Crystal & Symmetry & System & Method & Remark & Result \\
\hline
Lu$_2$Ge$_2$O$_7$ & P$\bar{1}$, #2 & magnesium incorporated on the lutetium sublattice ($\mathrm{Mg_{Lu}}$), 2i site at (0.23, 0.45, 0.24) & HSE & further charges may be stable & trap level E$_t$ − E$_v$ (0/1+) 0.36 eV; trap depth E$_c$ − E$_t$ (0/1+) 4.95 eV; trap level E$_t$ − E$_v$ (1-/0) 0.88 eV; trap depth E$_c$ − E$_t$ (1-/0) 4.42 eV \\
beta-Ga$_2$O$_3$ & C2/m, #12 & calcium-silicon pair ($\mathrm{Ca_{Ga}}$–$\mathrm{Si_{Ga}}$) & HSE & - & trap level E$_t$ − E$_v$ (0/1+) 0.49 eV; trap depth E$_c$ − E$_t$ (0/1+) 3.69 eV \\
β-Si3N4 & P63/m & B on Si's site next to interstitial O & r²SCAN & B_Si–O_i(+1) can rearrange into a lower defect; B_Si–O_i(0) can rearrange into a lower defect; B_Si–O_i can rearrange into a lower defect & trap level E$_t$ − E$_v$ (0/1+) 0.01 eV \\
AgAlSiSe$_4$ & I$\bar{4}$, #82 & phosphorus incorporated on the silicon sublattice ($\mathrm{P_{Si}}$) & HSE & - & trap level E$_t$ − E$_v$ (0/1+) 1.70 eV; trap depth E$_c$ − E$_t$ (0/1+) 1.24 eV; trap level E$_t$ − E$_v$ (1-/0) 1.89 eV; trap depth E$_c$ − E$_t$ (1-/0) 1.05 eV \\
AgGaSiS$_4$ & I$\bar{4}$, #82 & aluminum incorporated on the silicon sublattice ($\mathrm{Al_{Si}}$) & HSE & further charges may be stable & trap level E$_t$ − E$_v$ (0/1+) 0.00 eV; trap depth E$_c$ − E$_t$ (0/1+) 3.56 eV; trap level E$_t$ − E$_v$ (1-/0) 0.40 eV; trap depth E$_c$ − E$_t$ (1-/0) 3.16 eV \\
TiGeO$_4$ & P2$_1$/c, #14 & nitrogen incorporated on the oxygen sublattice ($\mathrm{N_{O}}$), 4e (0.35, 0.7, 0.66) & r²SCAN with HSE06 band edges & - & trap level E$_t$ − E$_v$ (0/1+) 0.21 eV; trap depth E$_c$ − E$_t$ (0/1+) 3.01 eV; trap level E$_t$ − E$_v$ (1-/0) 1.73 eV; trap depth E$_c$ − E$_t$ (1-/0) 1.49 eV \\
ordered Mg$_{0.2}$Zn$_{0.8}$S & P3m1, #156 & hydrogen interstitial ($\mathrm{H_{i}}$) & r²SCAN with HSE06 band edges & - & trap level E$_t$ − E$_v$ (1-/1+) 1.80 eV; trap depth E$_c$ − E$_t$ (1-/1+) 1.65 eV \\
Ga2Al2As2O9 & Pbam & O vacancy, site 2c at 0 0.5 0 & DD-RSH-CAM & - & trap level E$_t$ − E$_v$ (0/2+) 3.37 eV; trap depth E$_c$ − E$_t$ (0/2+) 2.95 eV; trap level E$_t$ − E$_v$ (1-/0) 5.49 eV; trap depth E$_c$ − E$_t$ (1-/0) 0.84 eV; trap level E$_t$ − E$_v$ (2-/1-) 5.66 eV; trap depth E$_c$ − E$_t$ (2-/1-) 0.66 eV \\
Ga$_4$GeSb$_2$Te & I$\bar{4}$2m, #121 & fluorine incorporated on the tellurium sublattice ($\mathrm{F_{Te}}$) & DD-RSH-CAM & - & trap level E$_t$ − E$_v$ (1-/1+) 0.64 eV; trap depth E$_c$ − E$_t$ (1-/1+) 0.28 eV \\
c-In$_2$O$_3$ & - & carbon-hafnium pair ($\mathrm{C_{O}}$–$\mathrm{Hf_{In}}$) & r²SCAN & the host may rearrange around C_O–Hf_In(+5); C_O–Hf_In(+5) may not be converged; C_O–Hf_In(+2) has rearranged away from the named sites & trap level E$_t$ − E$_v$ (2+/5+) 1.13 eV \\
BaY$_2$Te$_4$ (barium yttrium telluride) & Pnma, #62 & fluorine incorporated on the tellurium sublattice ($\mathrm{F_{Te}}$), on the 4c site with fractional coordinates (0.37, 0.25, 0.53) & r²SCAN+rVV10 with HSE06 band edges & - & trap level E$_t$ − E$_v$ (0/1+) 1.38 eV; trap depth E$_c$ − E$_t$ (0/1+) 0.03 eV \\
MgAl$_2$Se$_4$ (magnesium aluminum selenide) & R$\bar{3}$m, #166 & selenium interstitial ($\mathrm{Se_{i}}$) & r²SCAN+rVV10 with HSE06 band edges & further charges may be stable & trap level E$_t$ − E$_v$ (1-/0) 1.52 eV; trap depth E$_c$ − E$_t$ (1-/0) 0.56 eV; trap level E$_t$ − E$_v$ (2-/1-) 1.54 eV; trap depth E$_c$ − E$_t$ (2-/1-) 0.54 eV \\